Calculated properties

Crystal; Space group; System; Theory; Frequency below which heat is carried (50%) [cm-1]; Frequency below which heat is carried (90%) [cm-1]
Se4VY; P-1, no. 2; at 600 K; r²SCAN+rVV10; 24; 76